{"formula": "cubic perovskite BaF3Li", "case": "uniaxially strained by +3% along [001], zero transverse strain", "xc": "DFT (LDA)", "E(ε) − E(0) [meV per atom]": 5.416, "σ (uniaxial, tension positive) [GPa]": 4.643}
{"formula": "rock-salt CaSe", "sg": "Fm-3m, No. 225", "case": "+2.4% equibiaxial strain in (001), other strain components zero", "xc": "DFT (PBEsol)", "E(ε) − E(0) [meV per atom]": 10.62, "mean biaxial stress (tension positive) [GPa]": 2.842}
{"formula": "hexagonal close-packed Li", "case": "uniaxially strained by -3% along [0001]", "xc": "MEAM (force field)", "E(ε) − E(0) [meV per atom]": 1.784, "σ (uniaxial, tension positive) [GPa]": -0.771}
{"formula": "BaHgO2", "sg": "R-3m, No. 166", "case": "-1.5% isotropic strain within the (0001) plane", "xc": "SCAN", "E(ε) − E(0) [meV per atom]": 2.467, "mean biaxial stress (tension positive) [GPa]": -0.993}
{"formula": "PdTe2", "sg": "P-3m1, No. 164", "case": "uniaxially strained by -4.5% along [11-20]", "xc": "PET-MAD-S 1.6 (machine-learned potential)", "E(ε) − E(0) [meV per atom]": 10.74, "σ (uniaxial, tension positive) [GPa]": -2.736}
{"formula": "rock-salt PbSe", "sg": "Fm-3m", "case": "+3% uniaxial strain along [001]", "xc": "DFT (LDA)", "E(ε) − E(0) [meV per atom]": 9.955, "σ (uniaxial, tension positive) [GPa]": 3.731}
{"formula": "BiSb3SeTe5", "sg": "Cm, No. 8", "case": "-3% isotropic strain within the (001) plane", "xc": "rev-vdW-DF2", "remark": "doubtful: it relaxed to a cell whose proportions differ from the given one's by over 8%", "E(ε) − E(0) [meV per atom]": 13.23, "mean biaxial stress (tension positive) [GPa]": -2.258}
{"formula": "rhombohedral Al4C3", "case": "uniaxially strained by +2.4% along [0001], zero transverse strain", "xc": "DFT (LDA)", "E(ε) − E(0) [meV per atom]": 7.391, "σ (uniaxial, tension positive) [GPa]": 8.559}
{"formula": "AlGa2InO6", "sg": "P-3m1, No. 164", "case": "-1% isotropic strain within the (0001) plane", "xc": "DFT (PBEsol)", "E(ε) − E(0) [meV per atom]": 2.833, "mean biaxial stress (tension positive) [GPa]": -4.070}
{"formula": "cubic AsGa", "case": "uniaxially strained by +2.4% along [110], zero transverse strain", "xc": "DFT (PBEsol)", "E(ε) − E(0) [meV per atom]": 5.188, "σ (uniaxial, tension positive) [GPa]": 2.987}
{"formula": "C", "sg": "R-3m, No. 166", "case": "-1.2% isotropic strain within the (0001) plane", "xc": "GFN1-xTB (tight binding)", "E(ε) − E(0) [meV per atom]": 11.97, "mean biaxial stress (tension positive) [GPa]": -19.11}
{"formula": "C2SiTi", "sg": "P3m1, No. 156", "case": "uniaxially strained by +2.25% along [11-20], zero transverse strain", "xc": "DFT (r2SCAN)", "E(ε) − E(0) [meV per atom]": 6.122, "σ (uniaxial, tension positive) [GPa]": 7.481}
{"formula": "cubic ILi", "case": "uniaxially strained by +1% along [001]", "xc": "DFT (PBEsol)", "E(ε) − E(0) [meV per atom]": 0.250, "σ (uniaxial, tension positive) [GPa]": 0.358}
{"formula": "C5Ge3Si8", "sg": "Cm, No. 8", "case": "uniaxially strained by +1.2% along [001]", "xc": "PET-OMat-S (machine-learned potential)", "E(ε) − E(0) [meV per atom]": 1.266, "σ (uniaxial, tension positive) [GPa]": 2.403}
{"formula": "C2Ca-I", "sg": "I4/mmm, No. 139", "case": "uniaxially strained by +3% along [110], zero transverse strain", "xc": "DFT (r2SCAN)", "E(ε) − E(0) [meV per atom]": 4.310, "σ (uniaxial, tension positive) [GPa]": 2.855}
{"formula": "ZrTe", "sg": "P-6m2", "case": "+2.4% uniaxial strain along [0001]", "xc": "DFT (PBE)", "E(ε) − E(0) [meV per atom]": 4.772, "σ (uniaxial, tension positive) [GPa]": 2.797}
{"formula": "sphalerite SeZn", "case": "+3% equibiaxial strain in (110), other strain components zero", "xc": "PET-MAD-S 1.6 (machine-learned potential)", "E(ε) − E(0) [meV per atom]": 17.42, "mean biaxial stress (tension positive) [GPa]": 3.824}
{"formula": "2H-CSi", "case": "uniaxially strained by +1.2% along [0001]", "xc": "Vashishta (force field)", "E(ε) − E(0) [meV per atom]": 1.371, "σ (uniaxial, tension positive) [GPa]": 3.628}
{"formula": "F2HfTe", "sg": "P4/mmm, No. 123", "case": "+2% isotropic strain within the (001) plane", "xc": "TPSS", "E(ε) − E(0) [meV per atom]": 10.60, "mean biaxial stress (tension positive) [GPa]": 3.991}
{"formula": "cubic Rb2S", "case": "uniaxially strained by +2.25% along [001]", "xc": "PET-MAD-S 1.6 (machine-learned potential)", "E(ε) − E(0) [meV per atom]": 1.546, "σ (uniaxial, tension positive) [GPa]": 0.578}
{"formula": "zinc-blende GeSi", "sg": "F-43m, No. 216", "case": "-0.8% isotropic strain within the (001) plane", "xc": "DFT (PBEsol)", "E(ε) − E(0) [meV per atom]": 1.345, "mean biaxial stress (tension positive) [GPa]": -1.232}
{"formula": "alpha-Sn", "case": "+2.4% isotropic strain within the (111) plane", "xc": "GFN1-xTB (tight binding)", "E(ε) − E(0) [meV per atom]": 12.71, "mean biaxial stress (tension positive) [GPa]": 2.397}
{"formula": "wurtzite GaN", "sg": "P6_3mc, No. 186", "case": "uniaxially strained by -3% along [0001]", "xc": "GFN1-xTB (tight binding)", "E(ε) − E(0) [meV per atom]": 6.824, "σ (uniaxial, tension positive) [GPa]": -5.620}
{"formula": "zinc-blende BP", "sg": "F-43m, No. 216", "case": "-1.5% isotropic strain within the (001) plane", "xc": "GFN1-xTB (tight binding)", "E(ε) − E(0) [meV per atom]": 5.885, "mean biaxial stress (tension positive) [GPa]": -5.369}
{"formula": "ferroelectric NNaO2", "case": "+1% equibiaxial strain in (010), other strain components zero", "xc": "DFT (LDA)", "E(ε) − E(0) [meV per atom]": 0.603, "mean biaxial stress (tension positive) [GPa]": 0.771}
{"formula": "tetragonal BaO2", "sg": "I4/mmm, No. 139", "case": "+2.4% equibiaxial strain in (001), other strain components zero", "xc": "DFT (PBE)", "E(ε) − E(0) [meV per atom]": 9.652, "mean biaxial stress (tension positive) [GPa]": 3.710}
{"formula": "half-Heusler NiSbSc", "case": "uniaxially strained by +1.2% along [001]", "xc": "DFT (LDA)", "E(ε) − E(0) [meV per atom]": 1.592, "σ (uniaxial, tension positive) [GPa]": 2.359}
{"formula": "MgSe2Zn", "sg": "R-3m, No. 166", "case": "+1.12% shear deformation between [11-20] and [0001]", "xc": "DFT (PBEsol)", "E(ε) − E(0) [meV per atom]": 0.249, "stress in shear [GPa]": 0.369}
{"formula": "In2Te3", "case": "2D form, under an in-plane biaxial strain of -2%", "xc": "SevenNet-l3i5 (machine-learned potential)", "E(ε) − E(0) [meV per atom]": 4.260, "mean in-plane 2D stress (positive = tensile) [N/m]": -1.088}
{"formula": "As4Ga3In", "sg": "P-43m, No. 215", "case": "+2.4% equibiaxial strain in (001), other strain components zero", "xc": "DFT (PBEsol)", "remark": "doubtful", "E(ε) − E(0) [meV per atom]": 11.40}
{"formula": "CGaTi2 MAX phase", "case": "+1.8% shear deformation between [0001] and [11-20]", "xc": "PET-OMAD-S (machine-learned potential)", "E(ε) − E(0) [meV per atom]": 1.405, "stress in shear [GPa]": 1.872}
{"formula": "anatase O2Ti", "sg": "I4_1/amd, No. 141", "case": "+1% isotropic strain within the (001) plane", "xc": "PET-OMat-S (machine-learned potential)", "E(ε) − E(0) [meV per atom]": 2.123, "mean biaxial stress (tension positive) [GPa]": 2.876}